Calculated properties

r2SCAN+U run on Li2MnOF3 (P41) finished: Vzz(Mn) = -1.51 ×10²¹ V/m², electric field gradient asymmetry η at the manganese nucleus = 0.26, abs(CQ) for Mn = 12.1 MHz, highest pure quadrupole resonance frequency of manganese = 3.57 MHz, Vzz(O) = -7.32 ×10²¹ V/m², electric field gradient asymmetry η at the oxygen nucleus = 0.76
DFT-PBEsol run on Ga5Al3P8 (Cm), neutral P vacancy (site 5 of 8), 32-atom cell (remark: doubtful) finished: total spin magnetic moment of the cell = 0.092 Bohr magnetons, largest single-site spin moment (m_max) = 0.013 Bohr magnetons